triclinic CaAg4F6 (No. 1), positive charge carriers (holes)
functional: r2SCAN + SOC
remark: The undoped crystal's own electrons and holes change the coefficient by 10 μV/K or more up to 10¹⁸ per cm³ at 600 K and up to 10¹⁹ at 900 K, and the second set's often at heavier doping and lower temperature too. Those values, of which some even have their sign reversed, hang on the gap, and on giving electrons and holes the same relaxation time. r2SCAN usually makes a gap too narrow. HSE06 gives these bands a gap of 2.35 eV; The holes are so heavy that they may hop rather than move in bands, which the calculation assumes
Seebeck coefficient at 300 K (doping 1e+18 per cm³): 786 μV/K
Seebeck coefficient at 300 K (doping 1e+19 per cm³): 587 μV/K
Seebeck coefficient at 300 K (doping 1e+20 per cm³): 389 μV/K
Seebeck coefficient at 300 K (doping 1e+21 per cm³): 189 μV/K

orthorhombic La3AsS6 (No. 36), positive charge carriers (holes)
functional: r2SCAN + SOC
Seebeck coefficient at 300 K (doping 1e+18 per cm³): 611 μV/K
Seebeck coefficient at 300 K (doping 1e+19 per cm³): 413 μV/K
Seebeck coefficient at 300 K (doping 1e+20 per cm³): 222 μV/K
Seebeck coefficient at 300 K (doping 1e+21 per cm³): 61 μV/K

tetragonal CaCuTeF (No. 129), positive charge carriers (holes)
functional: HSE06 + SOC
Seebeck coefficient at 300 K (doping 1e+18 per cm³): 487 μV/K
Seebeck coefficient at 300 K (doping 1e+19 per cm³): 290 μV/K
Seebeck coefficient at 300 K (doping 1e+20 per cm³): 111 μV/K
Seebeck coefficient at 300 K (doping 1e+21 per cm³): 59 μV/K

orthorhombic Ca3Sn2O7 (No. 36), n-type carriers
functional: r2SCAN + SOC
Seebeck coefficient at 300 K (doping 1e+18 per cm³): -391 μV/K
Seebeck coefficient at 300 K (doping 1e+19 per cm³): -202 μV/K
Seebeck coefficient at 300 K (doping 1e+20 per cm³): -64 μV/K

antiperovskite Rb3AuO (Pm-3m), holes
functional: HSE06 + SOC
Seebeck coefficient at 300 K (doping 1e+18 per cm³): 733 μV/K
Seebeck coefficient at 300 K (doping 1e+19 per cm³): 535 μV/K
Seebeck coefficient at 300 K (doping 1e+20 per cm³): 339 μV/K
Seebeck coefficient at 300 K (doping 1e+21 per cm³): 162 μV/K

YCuS2 (Pnma), holes
functional: r2SCAN + SOC
Seebeck coefficient at 300 K (doping 1e+18 per cm³): 538 μV/K
Seebeck coefficient at 300 K (doping 1e+19 per cm³): 344 μV/K
Seebeck coefficient at 300 K (doping 1e+20 per cm³): 184 μV/K
Seebeck coefficient at 300 K (doping 1e+21 per cm³): 87 μV/K

CsPb(CO3)F (P-6m2), electrons
functional: r2SCAN + SOC
Seebeck coefficient at 300 K (doping 1e+18 per cm³): -532 μV/K
Seebeck coefficient at 300 K (doping 1e+19 per cm³): -336 μV/K
Seebeck coefficient at 300 K (doping 1e+20 per cm³): -156 μV/K
Seebeck coefficient at 300 K (doping 1e+21 per cm³): -50 μV/K

pseudobrookite-type Sc2TiO5, positive charge carriers (holes)
functional: r2SCAN + SOC
Seebeck coefficient at 300 K (doping 1e+18 per cm³): 617 μV/K
Seebeck coefficient at 300 K (doping 1e+19 per cm³): 420 μV/K
Seebeck coefficient at 300 K (doping 1e+20 per cm³): 229 μV/K
Seebeck coefficient at 300 K (doping 1e+21 per cm³): 89 μV/K